Computed values

| Formula | Space group | System | Method | Average nearest-neighbour interatomic distance [angstrom] | Extent of the slab's atomic coordinates along the surface normal [angstrom] | Minimum atomic pair distance r_min [angstrom] |
|---|---|---|---|---|---|---|
| (101)-oriented Ta5VMo4 surface | P4/mmm, no. 123 | 9.4-Å-thick slab | r2SCAN | 2.658 | 8.522 | 2.476 |